Computed values

Formula; Symmetry; Theory; Result
delafossite CuTaN2; -; MACE-MPA-0 (machine-learned potential); unit cell volume (hexagonal axes, 12 atoms) 152.8 Å³
SiGe; Pmma, #51; PET-OMAD-S (machine-learned potential); "unit cell volume 84.96 Å³; number of atoms in the cell 4"